Simulation summary

When Tl2B2Se7 (C2/c) is calculated with r2SCAN+rVV10, the heat capacity at 50 K and constant volume is 112 J/(mol K), the heat capacity at 100 K and constant volume is 172 J/(mol K), the heat capacity at 200 K and constant volume is 219 J/(mol K), the heat capacity at 298 K and constant volume is 242 J/(mol K), the heat capacity at 600 K and constant volume is 264 J/(mol K) and the heat capacity at 1000 K and constant volume is 271 J/(mol K). We ran r2SCAN+rVV10 on SbSc5Te4 (No. 87) and found that its energy above hull (E_hull) is 53 meV per atom, its atomisation energy per atom is 4.67 eV atom⁻¹, its D(EF) is 0.68 per eV per atom, its γ_bare is 16.1 mJ/(mol K²), its volumetric mass density is 5.65 g/cm^3 and its spin-orbit-corrected formation energy per atom is -1.271 eV atom⁻¹. When γ-N3Nb4 (No. 139) is calculated with PBEsol+DMFT, the linear specific heat coefficient γ is 7.714 mJ/(mol K²). When NiPtSe4 (No. 12) is calculated with PBEsol+DMFT, the linear specific heat coefficient γ is 6.630 mJ/(mol K²). When SiMgOx glass (Si:Mg = 78:22) is calculated with r2SCAN+rVV10 (remark: a learned potential made the glass), the phonon contribution to the entropy at room temperature is 1.76 k_B per atom and the zero-point energy (ZPE) is 99.3 meV per atom. We ran PBEsol+DMFT on LaNiRhSn2 (No. 129) and found that its linear specific heat coefficient γ is 6.570 mJ/(mol K²). When AlMgRh2 (No. 225) is calculated with DFT (PBEsol), the lowest zone-center optical phonon frequency (negative if imaginary) is 194.9 cm^-1, the average linear thermal expansion coefficient at room temperature is 9.278 10⁻⁶/K, the mean Gruneisen parameter ⟨γ⟩ (300 K) is 1.763, the constant-pressure heat capacity at room temperature is 91.28 J/(mol K) and the S_298.15 is 103.76 J/(mol K). We ran r2SCAN+rVV10 on Bi6Se10Sn (No. 166) and found that its S_vib at 50 K is 144 J/(mol K), its S_vib at 100 K is 348 J/(mol K), its S_vib at 200 K is 612 J/(mol K), its S_vib at 298 K is 775 J/(mol K), its S_vib at 600 K is 1068 J/(mol K) and its S_vib at 1000 K is 1284 J/(mol K). We ran r2SCAN meta-GGA on Co2Y13 (No. 2) and found that its energy above hull (E_hull) is 57 meV per atom, its atomisation energy per atom is 4.17 eV atom⁻¹, its D(EF) is 1.02 per eV per atom, its γ_bare is 36.2 mJ/(mol K²) and its volumetric mass density is 4.61 g/cm^3. When FeLa2Si (No. 160) is calculated with r2SCAN+rVV10, the energy above hull (E_hull) is 169 meV per atom, the atomisation energy per atom is 4.84 eV atom⁻¹, the D(EF) is 0.70 per eV per atom, the γ_bare is 6.60 mJ/(mol K²) and the volumetric mass density is 5.32 g/cm^3. When CuHfO6Y2 (No. 60) is calculated with PET-OMat, harmonic, on a structure that the potential relaxed and DFT didn't, the edge ratio ν_high/ν_low of the lowest-lying vibrational band gap predicted by an ML potential (1 for a gapless spectrum) is 1.05, the EZP (ML potential) is 57.4 meV per atom and the harmonic lattice entropy at 298 K from ML force field phonons is 217 J/(mol K). We ran r2SCAN meta-GGA on Ga2Mg3Ru (No. 71) and found that its energy above hull (E_hull) is 37 meV per atom, its atomisation energy per atom is 3.06 eV atom⁻¹, its D(EF) is 0.35 per eV per atom, its γ_bare is 4.92 mJ/(mol K²) and its volumetric mass density is 4.90 g/cm^3. When InMgSc (No. 189) is calculated with r2SCAN meta-GGA, the energy above hull (E_hull) is 18 meV per atom, the atomisation energy per atom is 3.08 eV atom⁻¹, the D(EF) is 0.17 per eV per atom, the γ_bare is 1.23 mJ/(mol K²) and the volumetric mass density is 4.46 g/cm^3. We ran r2SCAN+rVV10 on CaYbSbI (R3m) and found that its energy above hull (E_hull) is 52 meV per atom, its atomisation energy per atom is 3.60 eV atom⁻¹, its D(EF) is 0.30 per eV per atom, its γ_bare is 2.84 mJ/(mol K²), its volumetric mass density is 5.80 g/cm^3 and its spin-orbit-corrected formation energy per atom is -1.395 eV atom⁻¹. When Ag2Te3 (No. 166) is calculated with r2SCAN+rVV10, the energy above hull (E_hull) is 59 meV per atom, the atomisation energy per atom is 2.76 eV atom⁻¹, the D(EF) is 0.53 per eV per atom, the γ_bare is 6.25 mJ/(mol K²), the volumetric mass density is 7.82 g/cm^3 and the spin-orbit-corrected formation energy per atom is 0.009 eV atom⁻¹. We ran r2SCAN meta-GGA on Ba2MgPt4Zn3 (P-4m2) and found that its energy above hull (E_hull) is 41 meV per atom, its atomisation energy per atom is 4.02 eV atom⁻¹, its D(EF) is 0.33 per eV per atom, its γ_bare is 7.7 mJ/(mol K²), its volumetric mass density is 10.09 g/cm^3 and its spin-orbit-corrected formation energy per atom is -0.691 eV atom⁻¹.